First-principles data

* PdCrLa2As2O2 [No. 115]: r2SCAN fractional change in magnetic moment per fractional change in volume 0.78, bulk modulus (K) 83.3 GPa
* Ga3V2 [No. 83]: r2SCAN fractional change in magnetic moment per fractional change in volume 3.29, bulk modulus (K) 123 GPa
* NbNi9Al2 [P4/mmm]: r2SCAN fractional change in magnetic moment per fractional change in volume 1.20, bulk modulus (K) 212 GPa
* GdMgAg [P-62m]: r2SCAN fractional change in magnetic moment per fractional change in volume 0.05, bulk modulus (K) 58.6 GPa
* NiCo4 [No. 87]: r2SCAN fractional change in magnetic moment per fractional change in volume 0.53, bulk modulus (K) 213 GPa
* SnSc8 [No. 139]: r2SCAN fractional change in magnetic moment per fractional change in volume 1.01, bulk modulus (K) 61.3 GPa
* GdCu5 [F-43m]: r2SCAN fractional change in magnetic moment per fractional change in volume 0.05, bulk modulus (K) 119 GPa
* Al3Ru4Mn [No. 123]: r2SCAN fractional change in magnetic moment per fractional change in volume 1.65, bulk modulus (K) 221 GPa
* CdPtEu [No. 62]: r2SCAN fractional change in magnetic moment per fractional change in volume 0.04, bulk modulus (K) 76.0 GPa
* Fe2C2N3H3F5 [No. 15]: r2SCAN fractional change in magnetic moment per fractional change in volume 0.04, bulk modulus (K) 59.8 GPa
* Sc4CoPd [C2/c]: r2SCAN fractional change in magnetic moment per fractional change in volume 1.14, bulk modulus (K) 67.5 GPa
* RhCr3V4 [No. 123]: r2SCAN fractional change in magnetic moment per fractional change in volume 4.71, bulk modulus (K) 149 GPa
* Al3Y10Sb3 [No. 189]: r2SCAN fractional change in magnetic moment per fractional change in volume 3.66, bulk modulus (K) 63.3 GPa
* Zn8Cr [No. 139]: r2SCAN fractional change in magnetic moment per fractional change in volume 0.52, bulk modulus (K) 95.0 GPa
* Fe3VSi2 [No. 164]: r2SCAN fractional change in magnetic moment per fractional change in volume 4.11, bulk modulus (K) 239 GPa
* Y2Ir2O7 [Fd-3m]: r2SCAN fractional change in magnetic moment per fractional change in volume 0.04, bulk modulus (K) 217 GPa